DFT results

When SrAuSn3 in I4mm is calculated with SOGGA, the unit cell volume (10 atoms) is 267.9 Å³.